Calculated properties

Within PBE, ReMn5Pt2 (space group P4/mmm, #123) is found to have a cell volume (8 atoms) of 104.9 Å³ and a volume per atom of 13.11 Å³.

SrYPd2 (space group Amm2, #38) was studied in r2SCAN, where its cell volume equals 197.3 Å³ and its number of formula units Z equals 2.

Within PET-OMat-S (machine-learned potential), Li2MgMn3O8 (space group R-3m, #166) is found to have a cell volume (hexagonal axes) of 431.9 Å³ and a number of atoms in the cell of 42.

BaSrHfSnO6 (space group F-43m, #216) was studied in PBE, where its cell volume equals 572.2 Å³, its number of formula units Z equals 4 and its volume per atom equals 14.31 Å³.

1T-ZrTe2 (space group P-3m1) was studied in r2SCAN+D3(BJ), where its cell volume equals 92.29 Å³ and its number of formula units Z equals 1.

TiMnCo2 (space group P4/mmm) was studied in PET-OMat-S (machine-learned potential), where its cell volume (4 atoms) equals 49.83 Å³ and its volume per atom equals 12.46 Å³.

Cu2In3 (space group P-3m1, #164) was studied in PBEsol, where its cell volume (5 atoms) equals 94.71 Å³ and its volume per atom equals 18.94 Å³.

Within PBEsol, CaLa3In8 (space group R3m, #160) is found to have a cell volume (hexagonal axes, Z = 3) of 944.9 Å³ and a volume per atom of 26.25 Å³.

A15 Nb3Al (space group Pm-3n) was studied in HSE06, where its cell volume equals 137.4 Å³ and its number of atoms in the cell equals 8.

V2MoAu (space group P4/mmm, #123) was studied in r2SCAN, where its cell volume equals 59.37 Å³ and its number of atoms in the cell equals 4.

TaW3Mo2 (space group Amm2, #38) was studied in r2SCAN, where its cell volume (Z = 2) equals 194.1 Å³ and its volume per atom equals 16.17 Å³.

CuSbSn (space group F-43m, #216) was studied in PBEsol, where its cell volume equals 269.8 Å³ and its number of formula units Z equals 4.

Within r2SCAN+U, Mg3Fe9O16 (space group P2) is found to have a cell volume (Z = 1) of 296.0 Å³.

δ-AlO(OH) (space group Pmn21, #31) was studied in r2SCAN+D4, where its cell volume (8 atoms) equals 55.92 Å³.

Within SCAN, L12 AlCu3 (space group Pm-3m) is found to have a cell volume (Z = 1) of 47.39 Å³.

Within PET-OMAD-S (machine-learned potential), Sc3Ga2N5 (space group I4/mmm, #139) is found to have a cell volume of 211.4 Å³ and a number of formula units Z of 2.

Within r2SCAN+rVV10, Re2S2SeTe (space group Pm, #6) is found to have a cell volume of 123.3 Å³, a number of atoms in the cell of 6 and a volume per atom of 20.55 Å³.

Within PBEsol, Ti6In2O (space group Fm-3m, #225) is found to have a cell volume of 563.0 Å³, a number of formula units Z of 4 and a volume per atom of 15.64 Å³.

BaAg2As2 (space group I4/mmm, #139) was studied in TM, where its cell volume equals 226.6 Å³, its number of atoms in the cell equals 10 and its volume per atom equals 22.66 Å³.

TaZrNbN3 (space group P3m1, #156) was studied in PET-OMat-S (machine-learned potential), where its cell volume (6 atoms) equals 67.83 Å³.

Within PBE+U, SrV2Bi2O7 (space group R32, #155) is found to have a cell volume (hexagonal axes, Z = 3) of 679.0 Å³.

Within HSE06, galena (PbS) (space group Fm-3m, #225) is found to have a cell volume of 212.7 Å³ and a number of formula units Z of 4.

Within r2SCAN, IrNiSi2 (space group Pmn21) is found to have a cell volume (Z = 2) of 105.9 Å³.

Within rVV10, SeS (space group P1, #1) (remark: doubtful: it relaxed to a cell whose proportions differ from the given one's by over 8%) is found to have a cell volume of 151.7 Å³, a number of formula units Z of 3 and a volume per atom of 25.29 Å³.

Within HSE06, Cu2SnSiAs4 (space group I-42m) is found to have a cell volume of 353.6 Å³, a number of formula units Z of 2 and a volume per atom of 22.10 Å³.

beta-Li2BeSiO4 was studied in PBEsol, where its cell volume (16 atoms) equals 141.2 Å³.

Sr2Ag2ZrS5 (space group C2/m, #12) was studied in PBEsol, where its cell volume equals 433.3 Å³ and its number of formula units Z equals 2.

Li24RuNb7O32 (space group R3m) was studied in PBE0, where its cell volume (hexagonal axes, Z = 3) equals 1763 Å³.

Within PBEsol, YGaN2 (space group P3m1) is found to have a cell volume (Z = 3) of 174.9 Å³.

Ag2MoTe4 (space group P-42m, #111) was studied in r2SCAN+rVV10, where its cell volume equals 222.4 Å³, its number of atoms in the cell equals 7 and its volume per atom equals 31.77 Å³.

HfAs2O6F2 (space group P-3m1, #164) was studied in rVV10, where its cell volume (Z = 1) equals 164.5 Å³ and its volume per atom equals 14.95 Å³.

Within r2SCAN, PdAgN2 (space group P63/mmc, #194) is found to have a cell volume of 100.6 Å³ and a number of atoms in the cell of 8.